Crystal  Space group  Case  Theory  Superconducting critical temperature Tc with 0.05 added electrons per atom in r2SCAN [K]  Tc (anisotropic, r2SCAN, 0.05 e⁻/atom doping) [K]  r2SCAN λep at 0.05 e⁻/atom doping  r2SCAN logarithmically averaged phonon energy ħω_log with 0.05 added electrons per atom [meV]
HHgNbS2  P-6m2, #187  carriers: electrons, per-atom: 0.05  r2SCAN  16.9  25.2  1.30  14.5